Q: What does r²SCAN give for BCCl₂NSr₃ (Pnma, no. 62) (300 K)?
A: The median phonon MFP for thermal transport is 7.4 nm, the median speed of heat-carrying phonons is 2.0 km/s and the median lifetime of heat-carrying phonons is 3.9 ps.

Task: estimate the r2SCAN+U result for CaCrTi(PO4)3 (R3c) (at 300 K).
Answer: median phonon MFP for thermal transport 2.8 nm, median speed of heat-carrying phonons 2.5 km/s and median lifetime of heat-carrying phonons 1.3 ps

Q: What does r²SCAN give for La₆MoO₁₂ (R3̄, no. 148) (300 K)?
A: The median phonon MFP for thermal transport is 42 nm, the median speed of heat-carrying phonons is 2.7 km/s and the median lifetime of heat-carrying phonons is 12 ps.

Q: What does r²SCAN give for AlCu₂GaS₄ (I4̄, no. 82) (600 K)?
A: The median phonon MFP for thermal transport is 120 nm, the median speed of heat-carrying phonons is 3.1 km/s and the median lifetime of heat-carrying phonons is 38 ps.

Task: estimate the r²SCAN result for MgPd2PtO6 (Cmmm) (at 300 K).
Answer: median phonon MFP for thermal transport 120 nm, median speed of heat-carrying phonons 3.2 km/s and median lifetime of heat-carrying phonons 32 ps

Q: What does r2SCAN+rVV10 give for BiTeSe (C2/m) (at 600 K)?
A: The median phonon MFP for thermal transport is 13 nm, the median speed of heat-carrying phonons is 1.4 km/s and the median lifetime of heat-carrying phonons is 8.4 ps.

Q: What does r²SCAN give for X1 phase O₅SiY₂ (300 K)?
A: The median phonon MFP for thermal transport is 11 nm, the median speed of heat-carrying phonons is 3.4 km/s and the median lifetime of heat-carrying phonons is 3.8 ps.

Task: estimate the r²SCAN result for Sc2O2S (P-3m1) (at 300 K).
Answer: median phonon MFP for thermal transport 23 nm, median speed of heat-carrying phonons 3.9 km/s and median lifetime of heat-carrying phonons 5.5 ps